Computed values

Task: estimate the r2SCAN result for La3NiIr (C2/m, monoclinic).
Answer: colour CIELAB (L*) 76, colour CIELAB (a*) -2, colour CIELAB (b*) 4 and colour CIELAB (C*) 5

Task: estimate the r2SCAN result for AgAuSn2 (P2_1/m, monoclinic).
Answer: colour CIELAB (L*) 89, colour CIELAB (a*) -2, colour CIELAB (b*) 3 and colour CIELAB (C*) 4

Task: estimate the r2SCAN result for CaZrIr2 (P4/mmm).
Answer: colour CIELAB (L*) 76, colour CIELAB (a*) 4, colour CIELAB (b*) 12 and colour CIELAB (C*) 13

Q: What does r2SCAN give for CaMgPt2Ga4 (Amm2, orthorhombic)?
A: The colour CIELAB (L*) is 81, the colour CIELAB (a*) is 0.00, the colour CIELAB (b*) is 6 and the colour CIELAB (C*) is 6.

Q: What does r2SCAN give for Ti3Ru2Zn (P4/mmm, tetragonal)?
A: The colour CIELAB (L*) is 79, the colour CIELAB (a*) is 2, the colour CIELAB (b*) is 2 and the colour CIELAB (C*) is 3.

Q: What does r2SCAN give for LaRu2As2 (P4/nmm, tetragonal)?
A: The colour CIELAB (L*) is 75, the colour CIELAB (a*) is -1, the colour CIELAB (b*) is 10 and the colour CIELAB (C*) is 10.

Q: What does r2SCAN give for TiCu4Au (F-43m, cubic)?
A: The colour CIELAB (L*) is 79, the colour CIELAB (a*) is 1, the colour CIELAB (b*) is -4 and the colour CIELAB (C*) is 5.

Q: What does r2SCAN give for LaMg2Zn2Ga2 (R-3m, rhombohedral)?
A: The colour CIELAB (L*) is 80, the colour CIELAB (a*) is -2, the colour CIELAB (b*) is -1 and the colour CIELAB (C*) is 3.

Q: What does r2SCAN+rVV10 give for Ba2InGa2Sb4 (C2/m, monoclinic)?
A: The colour CIELAB (L*) is 74, the colour CIELAB (a*) is -2, the colour CIELAB (b*) is -1 and the colour CIELAB (C*) is 2.

Task: estimate the r2SCAN result for Ti4GaPN2 (P-6m2, hexagonal).
Answer: colour CIELAB (L*) 79, colour CIELAB (a*) -2, colour CIELAB (b*) 0.00 and colour CIELAB (C*) 2

Task: estimate the r2SCAN result for Zr2Ni2Sn (P4/mbm, tetragonal).
Answer: colour CIELAB (L*) 78, colour CIELAB (a*) -1, colour CIELAB (b*) 0.00 and colour CIELAB (C*) 1

Q: What does r2SCAN give for IrPtB (P2_1/m, monoclinic)?
A: The colour CIELAB (L*) is 83, the colour CIELAB (a*) is 1, the colour CIELAB (b*) is 9 and the colour CIELAB (C*) is 9.

Q: What does r2SCAN give for Ba2Ag3InAl4 (P-4m2)?
A: The colour CIELAB (L*) is 80, the colour CIELAB (a*) is 3, the colour CIELAB (b*) is 8 and the colour CIELAB (C*) is 9.

Q: What does r2SCAN give for Cu5Au7Sn (Imm2, orthorhombic)?
A: The colour CIELAB (L*) is 85, the colour CIELAB (a*) is 2, the colour CIELAB (b*) is 4 and the colour CIELAB (C*) is 4.

Q: What does r2SCAN give for TaPtSi (P-62m, hexagonal)?
A: The colour CIELAB (L*) is 74, the colour CIELAB (a*) is -1, the colour CIELAB (b*) is 1 and the colour CIELAB (C*) is 2.

Task: estimate the r2SCAN result for CaMg2Sn2 (P4/nmm).
Answer: colour CIELAB (L*) 77, colour CIELAB (a*) -2, colour CIELAB (b*) -9 and colour CIELAB (C*) 9